DFT results

In3GaP4 (P-43m), electrons
functional: r2SCAN + SOC
largest ratio of power factor to scattering time at 300 K: 1.9 ×10¹⁰ W/(m K² s)
largest ratio of power factor to scattering time at 600 K: 8.0 ×10¹⁰ W/(m K² s)
largest ratio of power factor to scattering time at 900 K: 22 ×10¹⁰ W/(m K² s)

BaS (Pm-3m), electrons
functional: r2SCAN + SOC
largest ratio of power factor to scattering time at 300 K: 7.4 ×10¹⁰ W/(m K² s)
largest ratio of power factor to scattering time at 600 K: 20 ×10¹⁰ W/(m K² s)
largest ratio of power factor to scattering time at 900 K: 38 ×10¹⁰ W/(m K² s)

half-Heusler NbIrSn, electron carriers
functional: HSE06 + SOC
largest ratio of power factor to scattering time at 300 K: 7.4 ×10¹⁰ W/(m K² s)
largest ratio of power factor to scattering time at 600 K: 20 ×10¹⁰ W/(m K² s)
largest ratio of power factor to scattering time at 900 K: 45 ×10¹⁰ W/(m K² s)

CuSi$_{2}$P$_{3}$ (Cc), electron carriers
functional: r2SCAN + SOC
remark: The undoped crystal's own electrons and holes change the coefficient by 10 μV/K or more up to 10¹⁸ per cm³ at 600 K and up to 10¹⁹ at 900 K, and the second set's often at heavier doping and lower temperature too. Those values hang on the gap, and on giving electrons and holes the same relaxation time. r2SCAN usually makes a gap too narrow. HSE06 gives these bands a gap of 0.98 eV
largest ratio of power factor to scattering time at 300 K: 14 ×10¹⁰ W/(m K² s)
largest ratio of power factor to scattering time at 600 K: 38 ×10¹⁰ W/(m K² s)
largest ratio of power factor to scattering time at 900 K: 65 ×10¹⁰ W/(m K² s)